With r²SCAN, we obtain for HfAgCu4 (space group F-43m) (remark: without LO-TO splitting) an ω_max(Γ) of 334 cm⁻¹. Calculations on UHg2 (space group P6/mmm, No. 191) (+1.2% biaxial strain in the (0001) plane) with MACE-MPA-0 (machine-learned potential) (remark: without LO-TO splitting) yield an ω_max(Γ) of 109 cm⁻¹. With r²SCAN, we obtain for Mg2TiSnO6 (space group R3, No. 146) (remark: without LO-TO splitting) an ω_max(Γ) of 739 cm⁻¹. Calculations on Pb3CdS3Se (space group R3m, No. 160) with PET-OMAD-S (machine-learned potential) (remark: without LO-TO splitting) yield an ω_max(Γ) of 231 cm⁻¹. With r²SCAN, we obtain for Mg2GaVO6 (space group R3, No. 146) (remark: without LO-TO splitting) an ω_max(Γ) of 789 cm⁻¹. With PET-MAD-S 1.6 (machine-learned potential), we obtain for SrIn5 (space group P6/mmm, No. 191) (remark: without LO-TO splitting) an ω_max(Γ) of 133 cm⁻¹. With r²SCAN, we obtain for InAlBAs3 (space group Cm, No. 8) (remark: without LO-TO splitting) an ω_max(Γ) of 596 cm⁻¹. Calculations on LaTiBiO6 (space group P312, No. 149) with r²SCAN (remark: without LO-TO splitting) yield an ω_max(Γ) of 643 cm⁻¹.